According to r2SCAN meta-GGA, full-Heusler Ru2CrGe has a vibrational entropy at 50 K of 4.4 J/(mol K), a vibrational entropy at 100 K of 25.6 J/(mol K), a vibrational entropy at 200 K of 72.8 J/(mol K), a vibrational entropy at 298 K of 107.6 J/(mol K), a vibrational entropy at 600 K of 174.0 J/(mol K) and a vibrational entropy at 1000 K of 224.4 J/(mol K).

At the r2SCAN meta-GGA level, tetragonal LiCoAs (P4/nmm, tetragonal) shows a vibrational entropy at 50 K of 5.1 J/(mol K), a vibrational entropy at 100 K of 20.4 J/(mol K), a vibrational entropy at 200 K of 53.7 J/(mol K), a vibrational entropy at 298 K of 79.2 J/(mol K), a vibrational entropy at 600 K of 128.4 J/(mol K) and a vibrational entropy at 1000 K of 166.2 J/(mol K).

According to r2SCAN meta-GGA, tetragonal NiSi3P4 (I-42m, tetragonal) has a vibrational entropy at 50 K of 6.4 J/(mol K), a vibrational entropy at 100 K of 32.8 J/(mol K), a vibrational entropy at 200 K of 99.2 J/(mol K), a vibrational entropy at 298 K of 156.8 J/(mol K), a vibrational entropy at 600 K of 280.8 J/(mol K) and a vibrational entropy at 1000 K of 379.2 J/(mol K).

At the r2SCAN meta-GGA level, hexagonal Ho3CuGeS7 (P6_3, hexagonal) shows a vibrational entropy at 50 K of 42 J/(mol K), a vibrational entropy at 100 K of 124 J/(mol K), a vibrational entropy at 200 K of 268 J/(mol K), a vibrational entropy at 298 K of 371 J/(mol K), a vibrational entropy at 600 K of 569 J/(mol K) and a vibrational entropy at 1000 K of 720 J/(mol K).

According to r2SCAN meta-GGA, orthorhombic SrAcAl3O7 (Cmm2, orthorhombic) has a vibrational entropy at 50 K of 17 J/(mol K), a vibrational entropy at 100 K of 59 J/(mol K), a vibrational entropy at 200 K of 146 J/(mol K), a vibrational entropy at 298 K of 223 J/(mol K), a vibrational entropy at 600 K of 395 J/(mol K) and a vibrational entropy at 1000 K of 539 J/(mol K).

At the r2SCAN+rVV10 level, Ba2AuN (R-3m) shows a vibrational entropy at 50 K of 44.8 J/(mol K), a vibrational entropy at 100 K of 90.4 J/(mol K), a vibrational entropy at 200 K of 149.6 J/(mol K), a vibrational entropy at 298 K of 187.2 J/(mol K), a vibrational entropy at 600 K of 255.6 J/(mol K) and a vibrational entropy at 1000 K of 306.4 J/(mol K).

At the r2SCAN meta-GGA level, Cu2HfTe3 (C2/m) shows a vibrational entropy at 50 K of 37.2 J/(mol K), a vibrational entropy at 100 K of 101.4 J/(mol K), a vibrational entropy at 200 K of 191.4 J/(mol K), a vibrational entropy at 298 K of 248.4 J/(mol K), a vibrational entropy at 600 K of 351.0 J/(mol K) and a vibrational entropy at 1000 K of 427.2 J/(mol K).

At the r2SCAN+U level, hexagonal Ba3Fe2RhO9 (P6_3mc, hexagonal) shows a vibrational entropy at 50 K of 27 J/(mol K), a vibrational entropy at 100 K of 99 J/(mol K), a vibrational entropy at 200 K of 242 J/(mol K), a vibrational entropy at 298 K of 356 J/(mol K), a vibrational entropy at 600 K of 590 J/(mol K) and a vibrational entropy at 1000 K of 776 J/(mol K).